According to r2SCAN+U, monoclinic Ni3Mn3V4O16 (space group C2, no. 5) (remark: the magnetic order is undecided) has a magnetic moment of 11.00 μB/formula unit.

According to HSEsol, orthorhombic Nd3AlS6 (space group Cmc21, no. 36) (remark: 4f moments left out) has a magnetic moment of 0.00 μB/formula unit.

At the DFT (r2SCAN) level, monoclinic V33Cr3B16As6 (space group C2, no. 5) shows a magnetic moment of 0.00 μB/formula unit.

At the DFT (r2SCAN) level, NiAsVO5 (space group C2/c) shows a magnetic moment of 4.0 μB/formula unit.